First-principles data

When CdBeS2 in P-4m2 is calculated with r2SCAN, the C_V,m at 50 K is 20.0 J/(mol K), the C_V,m at 100 K is 41.6 J/(mol K), the C_V,m at 200 K is 72.0 J/(mol K), the C_V,m at 298 K is 84.8 J/(mol K), the C_V,m at 600 K is 95.6 J/(mol K) and the C_V,m at 1000 K is 98.4 J/(mol K).

We ran r2SCAN on Mn4Rh3Pt in R-3m and found that its E_above_hull is 0.0 meV per atom, its cohesion energy is 4.88 eV atom⁻¹, its density of states at the Fermi energy is 0.31 per eV per atom, its unrenormalized Sommerfeld coefficient γ_0 is 5.76 mJ/(mol K²), its mass per unit volume is 10.52 g/cc and its formation energy per atom including spin-orbit coupling is -0.510 eV atom⁻¹.

When Ti6C5F in C2/m is calculated with r2SCAN, the E_above_hull is 11 meV per atom, the cohesion energy is 6.86 eV atom⁻¹, the density of states at the Fermi energy is 0.32 per eV per atom, the unrenormalized Sommerfeld coefficient γ_0 is 9.1 mJ/(mol K²) and the mass per unit volume is 4.87 g/cc.

When Ag3FeCl2F6 in C2/m is calculated with r2SCAN+U, the E_above_hull is 57 meV per atom, the density of states at the Fermi energy is 0.20 per eV per atom, the unrenormalized Sommerfeld coefficient γ_0 is 5.6 mJ/(mol K²) and the mass per unit volume is 4.85 g/cc.

When Ba6RhAu2 in P21/c is calculated with r2SCAN, the E_above_hull is 0.0 meV per atom, the cohesion energy is 3.20 eV atom⁻¹, the density of states at the Fermi energy is 0.66 per eV per atom, the unrenormalized Sommerfeld coefficient γ_0 is 13.95 mJ/(mol K²), the mass per unit volume is 5.60 g/cc and the formation energy per atom including spin-orbit coupling is -0.467 eV atom⁻¹.

When La2Nb2N5 in C2/m is calculated with r2SCAN, the E_above_hull is 40 meV per atom, the cohesion energy is 6.41 eV atom⁻¹, the density of states at the Fermi energy is 0.17 per eV per atom, the unrenormalized Sommerfeld coefficient γ_0 is 3.60 mJ/(mol K²) and the mass per unit volume is 6.73 g/cc.

When CuSiS3 in Pmma is calculated with PBEsol+DMFT, the electronic specific-heat coefficient γ is 4.270 mJ/(mol K²).

When Sc3GaO in Pm-3m is calculated with r2SCAN, the C_V,m at 50 K is 22.0 J/(mol K), the C_V,m at 100 K is 60.5 J/(mol K), the C_V,m at 200 K is 96.0 J/(mol K), the C_V,m at 298 K is 109.5 J/(mol K), the C_V,m at 600 K is 120.5 J/(mol K) and the C_V,m at 1000 K is 123.0 J/(mol K).